hybrid DFT (HSE06) run on tetragonal NiRhSi4 (P4/mmm, #123) (remark: doubtful: it includes the strain energy of another functional's geometry) finished: enthalpy of mixing ΔH_mix from the Fm-3m end members NiSi2 and RhSi2 = -39.97 meV/atom